Calculated properties

Calculations on LaTaSi$_{3}$ (P6$_{3}$/mmc, No. 194) with r²SCAN yield a V$_{zz}$(La) of 0.94 ×10²¹ V/m², an EFG asymmetry parameter η at the La site of 0.00, a size of the La NMR quadrupolar coupling C$_{Q}$ of 4.70 MHz, a position of the highest-frequency peak in the lanthanum NQR spectrum of 1.01 MHz, a V$_{zz}$(Ta) of -17.6 ×10²¹ V/m² and an EFG asymmetry parameter η at the Ta site of 0.00. Calculations on ScZrCu (I4mm, No. 107) with r²SCAN yield an imaginary part of the interband dielectric function at 3 eV of 8.9 and an imaginary part of the interband dielectric function at 5 eV of 7.7.